At the DFT (r2SCAN) level, V2CrMo3Mn6 (space group I4mm, #107) (under 6 GPa) shows a density of states within about 0.4 eV of the Fermi level of 0.960 states/eV per atom.
At the r²SCAN+rVV10 level, Nb2Fe3Co (space group R-3m) shows a density of states within about 0.4 eV of the Fermi level of 0.996 states/eV per atom, a spin polarisation near the Fermi level of 16.91 % and a largest spin moment on one atom of 2.604 μB.